Calculated properties

cubic TiCoPtCu (F-43m, cubic)
functional: EAM (force field)
unit-cell volume: 216.1 Å³
number of formula units Z: 4

tetragonal ordered PbZr0.5Ti0.5O3 (P4mm, tetragonal)
functional: DFT-PBEsol
unit-cell volume (10 atoms): 134.0 Å³

rhombohedral ScZrFe3Ru (R3m, rhombohedral)
functional: DFT-PBEsol
unit-cell volume (hexagonal axes): 256.0 Å³
number of formula units Z: 3

monoclinic Au2Ag3 (C2/m, monoclinic)
functional: DFT-PBEsol
unit-cell volume (Z = 2): 167.2 Å³